Q: What does r2SCAN meta-GGA give for TaYB4 (P6/mmm, hexagonal)?
A: The resistivity rise at 300 K is 0.50 % per K, the resistivity at 77 K is 0.62 μΩ cm, the resistivity of 8nm wire along best of three axes at 300 K is 22 μΩ cm, the current weighted mean free path at 300 K is 24 nm, the Drude lifetime at 300 K is 27 fs and the electronic thermal conductivity by Wiedemann Franz at 300 K is 89 W/(m K).